DFT results

| crystal | symmetry | functional | mean distance from the Sb site to its first shell of neighbours [Å] |
|---|---|---|---|
| Te$_4$Sb$_3$AsSe$_2$ | Cm, no. 8 | r2SCAN+D3(BJ) | 2.970 |